DFT results

Within r2SCAN with HSE06 band edges, a missing Se atom in Ca3SeS2 in P-3m1 (remark: further charges may be stable) is found to have a zero-phonon energy for electron capture at a centre of charge +2 of 1.59 eV, a reorganisation energy λ for electron capture by a centre of charge +2 of 0.53 eV, a mean energy of the phonons coupled to electron capture by a center of charge +2 of 26 meV, a lower limit of the Huang-Rhys parameter for electron capture at q = +2 of 20.6, a classical barrier for electron capture by multiphonon emission at a center of charge +2 of 0.52 eV and a free-to-bound emission peak (radiative electron capture, initial q = +2) of 1.06 eV.